DFT results

K4FeTe3 [P-6m2] by r2SCAN -> density 2.64 g/cm³, energy above competing phases 122 meV/atom, cohesive energy 2.73 eV/atom
Cs3Mo2I9 [P6_3/mmc] by r²SCAN+U+rVV10 -> field gradient Vzz (Mo) -0.07 ×10²¹ V/m², field gradient's asymmetry (Mo) 0.51, quadrupole coupling size (Mo) 0.037 MHz, highest NQR line (Mo) 0.011 MHz
Li4RhOsO6 [C2] by r²SCAN shifted to the HSE06 gap -> computed onset above band gap 0.26 eV, onset of direct absorption at 10 per μm 2.93 eV, direct absorption at 589 nm 0.00 per μm, efficiency of an ideal solar cell 0.5 μm thick by direct absorption 7.9 %
Zr2TaRu5Si2 [P4/mbm] by r2SCAN -> bulk modulus 235 GPa
Cs3ZnI5 [Pnma] by r²SCAN+rVV10 -> energy above hull 0.0 meV/atom, cohesive energy 2.72 eV/atom, density 4.40 g/cm³, formation energy with spin-orbit coupling -1.448 eV/atom
Cs2GeCl3Br [I4mm] by GW (G0W0 from HSE06) -> computed smallest direct gap 3.147 eV
Zr5Sb3P [P63/mcm], (0001) surface, ending in Zr3Sb3 over Zr2P by r2SCAN -> work function 3.78 eV
holmium oxide [C2/m] by r2SCAN -> formation energy -3.92 eV per atom; vs measured: Ho2O3 (C-type, Ia-3): formation enthalpy -1880.7 kJ/mol (298 K)
MgLaNO [Pca21], (100) surface, 14.2 Å film by HSE06 -> computed band gap 2.44 eV
Zr2RuPd [P4/mmm] by r2SCAN -> states at the Fermi level per eV per atom of its element (Zr 4d) 0.95, states at the Fermi level per eV per atom of its element (Ru 4d) 0.47, states at the Fermi level per eV per atom of its element (Pd 4d) 0.34
Ba6HfO8 [Fm-3m] by HSE06 -> computed band gap 3.81 eV
Cd2TlPN4 [Pmn2_1] by PBEsol -> shear modulus (Hill average) 54.40 GPa, Young's modulus (Hill average) 144.3 GPa, Poisson's ratio (Hill average) 0.326, longitudinal speed of sound in a polycrystal 5.191 km/s, transverse speed of sound in a polycrystal 2.637 km/s, elastic Debye temperature 367.8 K
cubic K3OI(110)/orthorhombic GeS(001) junction by r²SCAN+rVV10 with HSE06 band edges -> valence offset (film less substrate) 1.07 eV, conduction offset (film less substrate) 1.73 eV
SnSO4 [Pnma] by r²SCAN+rVV10 -> computed band gap 4.46 eV
ScRuGa3 [Pm-3m] by r2SCAN (remark: metallic, and in good metals electrons carry most of the heat) -> electronic thermal conductivity by Wiedemann Franz at 300 K 25 W/(m K), bulk over shear modulus 2.05, longitudinal sound speed 5.41 km/s, transverse sound speed 2.94 km/s, mean sound speed 3.28 km/s, Debye temperature 388 K, minimum lattice thermal conductivity 0.99 W/(m K)
Zr2TiPtSi4 [Pm], on the lattice of Zr2TiNiSi4 by HSE06 (remark: doubtful: the average over energy may be far from the value at the Fermi level itself, and can even change the other way) -> density of states within about 0.2 eV of the Fermi level 0.346 states/eV per atom
Na3MoO3F3 [R3] by r2SCAN -> switching barrier upper bound 357 meV/atom, ideal switching field upper bound 114 MV/cm, non-polar reference's energy above the crystal 357 meV/atom
La3Ir2Cu2Si4 [Immm] by r2SCAN (remark: metallic, and in good metals electrons carry most of the heat) -> bulk over shear modulus 1.66, longitudinal sound speed 5.18 km/s, transverse sound speed 2.99 km/s, mean sound speed 3.32 km/s, Debye temperature 368 K, minimum lattice thermal conductivity 0.86 W/(m K)
NbZr2C [Cmcm] by PET-OMat-S (machine-learned potential) -> lowest optical phonon at the zone centre (negative if imaginary) 25.76 cm⁻¹
Ti6Al3CN2 [C2/m], on the lattice of Hf6Al3CN2 by PET-OMAD-S (machine-learned potential) -> lowest optical phonon at the zone centre (negative if imaginary) 127.4 cm⁻¹
SbGa3Se4Te2 [Cm] by r2SCAN -> electron effective mass 0.58 electron masses
Ag2HgGeS4 [I-42m], (112) slab, terminated by 3 S, with Ag2HgGe beneath, from the bulk band edges by r2SCAN -> surface ionization energy 6.02 eV
Ti6C5 [C2/m], (110) slab, 8.7 Å film by vdW-DF3-opt1 -> work function 3.00 eV
NaBa4Sb3O12 [Im-3m], H interstitial defect by HSE06 (remark: further charges may be stable) -> transition level above valence band (+1/-1) 3.43 eV, transition level below conduction band (+1/-1) 0.15 eV